Nb5Os2W (P-4m2), O interstitial defect (O(i)) / r2SCAN meta-GGA / O–host binding energy for a single guest atom: 1.31 eV / ΔV on adding one O atom: 8.7 Å³ / change in total magnetic moment of the cell on adding one O atom: 0.00 Bohr magnetons
N6Zr5 (C2/m), O interstitial defect (O(i)) / DFT-LDA / O–host binding energy for a single guest atom: 1.03 eV / ΔV on adding one O atom: 11.2 Å³ / change in total magnetic moment of the cell on adding one O atom: 0.00 Bohr magnetons
HgSb2 (P-3m1), O interstitial defect (O(i)) / r2SCAN meta-GGA / O–host binding energy for a single guest atom: 1.14 eV / ΔV on adding one O atom: 20.9 Å³ / change in total magnetic moment of the cell on adding one O atom: 0.00 Bohr magnetons
Fe2O4Si (R-3), O self-interstitial (O(i)) / r2SCAN+U / O–host binding energy for a single guest atom: 1.34 eV / ΔV on adding one O atom: -7.9 Å³ / change in total magnetic moment of the cell on adding one O atom: 0.00 Bohr magnetons
B2CrNb2 (P4/mbm), O interstitial defect (O(i)) / r2SCAN meta-GGA / O–host binding energy for a single guest atom: 2.39 eV / ΔV on adding one O atom: 5.7 Å³ / change in total magnetic moment of the cell on adding one O atom: 1.79 Bohr magnetons
CoFe2Sn (F-43m), O interstitial defect (O(i)) / r2SCAN meta-GGA (remark: with a doubt in its output) / O–host binding energy for a single guest atom: 0.42 eV